Computed values

Calculations on MgMn3CrO8 (Cm) with r²SCAN+U yield an energy above hull of 47 meV/atom and a density of 4.31 g/cm³.
With r²SCAN+U, we obtain for trigonal barium indium plutonium oxide Ba3In2PuO9 (#164) an energy above hull of 0.0 meV/atom and a density of 7.44 g/cm³.
With r²SCAN+rVV10, we obtain for monoclinic mercury gold bromide HgAuBr4 (#15) an energy above hull of 42 meV/atom, a cohesive energy of 2.05 eV/atom, a density of 6.67 g/cm³ and a formation energy with spin-orbit coupling of -0.295 eV/atom.
With r²SCAN+rVV10, we obtain for triclinic C12H26Br2N2O2 (#2) an energy above hull of 114 meV/atom, a cohesive energy of 4.20 eV/atom and a density of 1.71 g/cm³.